When AlV2Se4 (Fd-3m) is calculated with DFT-r2SCAN, the field gradient Vzz (Al) is 0.03 ×10²¹ V/m², the field gradient Vzz (V) is -1.02 ×10²¹ V/m², the field gradient's asymmetry (V) is 0.25, the quadrupole coupling size (V) is 1.29 MHz, the highest NQR line (V) is 0.274 MHz and the field gradient Vzz (Se) is 13.2 ×10²¹ V/m².